Simulation summary

Crystal & Space group & Theory & Result \\
\hline
LaAuGa6 & P4/mmm, tetragonal & r2SCAN meta-GGA & stiffness matrix element C11 114 GPa; stiffness matrix element C12 68.7 GPa; stiffness matrix element C13 60.2 GPa; stiffness matrix element C33 145 GPa; stiffness matrix element C44 51.8 GPa; stiffness matrix element C66 35.1 GPa \\
Ca2OsO6 & P42/mnm, tetragonal & r²SCAN shifted to the HSE06 gap & calculated excess of the optical onset over the energy gap 0.31 eV; direct-transition absorption onset at α = 10 × 10⁴ cm⁻¹ 2.53 eV; 589 nm absorption coefficient due to k-conserving transitions 0.0092 per μm; ideal solar cell efficiency η (thickness L = 0.5 μm, direct absorption) 13.9 % \\
PtAu2Sn8 & C2/m, monoclinic & r2SCAN meta-GGA & stiffness matrix element C11 114 GPa; stiffness matrix element C12 50.0 GPa; stiffness matrix element C13 61.6 GPa; stiffness matrix element C22 62.7 GPa; stiffness matrix element C23 61.3 GPa; stiffness matrix element C33 79.7 GPa \\
Na2HgSiSe4 & I-42m, tetragonal & HSE06 hybrid DFT & calculated smallest direct band-gap energy E_g,dir 2.41 eV \\